Calculated properties

At the r2SCAN level, Bi2 O2 S3 Sr2 in #12 shows a formation energy of -1.72 eV per atom.